Task: estimate the r2SCAN meta-GGA result for Cr$_{2}$Ni$_{6}$Pt [C2/m].
Answer: total magnetic moment per formula unit 0.00 Bohr magnetons

Task: estimate the GAM result for CrRhNi6 [Fmmm] (remark: another spin order may be lower).
Answer: total magnetic moment per formula unit 5.67 Bohr magnetons

Task: estimate the vdW-DF-C09 result for Mn2Se3 [R-3].
Answer: total magnetic moment per formula unit 0.00 Bohr magnetons

Task: estimate the DFT (PBEsol) result for USnS [P4/nmm] (remark: another spin order may be lower).
Answer: total magnetic moment per formula unit 2.22 Bohr magnetons

Task: estimate the r²SCAN+rVV10 result for ZnAs$_{2}$ [I4$_{1}$22].
Answer: total magnetic moment per formula unit 0.00 Bohr magnetons

Q: What does r²SCAN+rVV10 give for Sc$_{3}$HfSe$_{5}$ [Cm]?
A: The total magnetic moment per formula unit is 0.00 Bohr magnetons.

Q: What does r²SCAN+SOC give for MnBi$_{2}$O$_{6}$ [P-31m] (remark: other calculations of this phase find no net moment)?
A: The total magnetic moment per formula unit is 2.93 Bohr magnetons.

Task: estimate the SCAN result for L10 PtCo [P4/mmm] (remark: not the ground state).
Answer: total magnetic moment per formula unit 0.00 Bohr magnetons

Task: estimate the r2SCAN meta-GGA result for LiHgB$_{3}$O$_{6}$ [P2$_{1}$/c].
Answer: total magnetic moment per formula unit 0.00 Bohr magnetons

Task: estimate the r²SCAN+rVV10 result for Gd$_{3}$O$_{4}$Br [P4/mmm] (remark: the magnetic order is undecided).
Answer: total magnetic moment per formula unit 7.00 Bohr magnetons

Q: What does LAK give for orthorhombic CrAs (remark: in its own antiferromagnetic order)?
A: The total magnetic moment per formula unit is 0.00 Bohr magnetons.

Q: What does r2SCAN meta-GGA give for CoNi$_{2}$AuIn$_{2}$ [P-4m2] (remark: not the ground state)?
A: The total magnetic moment per formula unit is 1.97 Bohr magnetons.

Task: estimate the r2SCAN meta-GGA result for Rb12Na [Im-3].
Answer: total magnetic moment per formula unit 0.00 Bohr magnetons

Task: estimate the r2SCAN meta-GGA result for Fe$_{23}$B$_{6}$ [Cmmm].
Answer: total magnetic moment per formula unit 56.90 Bohr magnetons

Task: estimate the r2SCAN meta-GGA result for Er$_{3}$Pt [Pnma] (remark: 4f moments left out; the magnetic order is undecided).
Answer: total magnetic moment per formula unit 0.45 Bohr magnetons

Task: estimate the r2SCAN meta-GGA result for YCrO$_{4}$F [C2/m].
Answer: total magnetic moment per formula unit 0.00 Bohr magnetons